First-principles data

crystal & space group & functional & remark & formation enthalpy [eV per atom] \\
\hline
monoclinic InCdNaS$_{3}$ & Cm, No. 8 & DFT (LDA) & doubtful: it includes the strain energy of another functional's geometry & -0.86 \\
cubic Mg$_{8}$SiGe$_{3}$ & Pm$\bar{3}$m, No. 221 & WC & - & -0.26 \\
monoclinic Al$_{4}$PN$_{2}$Sb & Pm, No. 6 & DFT-r2SCAN & - & -0.72 \\
trigonal ZnRhNi & P$\bar{3}$m1, No. 164 & DFT-r2SCAN & - & -0.22 \\
tetragonal B$_{2}$NAs & I$\bar{4}$2d, No. 122 & LAK & doubtful: it includes the strain energy of another functional's geometry & -0.08 \\
cubic GaTi$_{3}$B & Pm$\bar{3}$m, No. 221 & PET-OMat-S (machine-learned potential) & - & -0.43 \\
orthorhombic AgBa$_{6}$Si$_{2}$ & Immm, No. 71 & DFT-r2SCAN & - & -0.29 \\
CuAs2O4 & P42/mbc & SCAN & - & -1.16 \\
trigonal Zn$_{7}$MgO$_{8}$ & P3m1, No. 156 & DFT-r2SCAN & - & -1.79 \\
Sc3Rh2Au & P4/mmm & DFT-r2SCAN & - & -0.98 \\
orthorhombic AuKS$_{5}$ & Ibam, No. 72 & DFT-r2SCAN & - & -0.41 \\
rhombohedral BaSbO$_{3}$ & R$\bar{3}$, No. 148 & vdW-DF2 & - & -2.29 \\